compound & symmetry & method & result \\
\hline
LiSbTe$_{2}$ & R$\bar{3}$m & r²SCAN & unit cell volume (hexagonal axes) 344.2 Å³; number of formula units Z 3; volume per atom 28.68 Å³ \\
AgIn & P4/mmm & GGA-PBEsol & unit cell volume 39.55 Å³; number of atoms in the cell 2; volume per atom 19.77 Å³ \\
Ti$_{2}$WSi$_{2}$Ge$_{4}$ & C2 & r²SCAN & unit cell volume (18 atoms) 267.7 Å³ \\
As$_{8}$O$_{11}$ & P1 & r²SCAN & unit cell volume (Z = 1) 331.2 Å³; volume per atom 17.43 Å³ \\
La$_{4}$Al$_{2}$O$_{9}$ & P2$_{1}$/c & r²SCAN & unit cell volume (Z = 4) 943.2 Å³; volume per atom 15.72 Å³ \\
MgSiO$_{3}$ & Cmme & r²SCAN & unit cell volume 279.2 Å³; number of atoms in the cell 20 \\
RhPdBi4 & P4/mmm & r²SCAN & unit cell volume 153.6 Å³; number of formula units Z 1 \\
Lu2ErFe & Pnma & GGA-PBE & unit cell volume 380.3 Å³; number of atoms in the cell 16; volume per atom 23.77 Å³ \\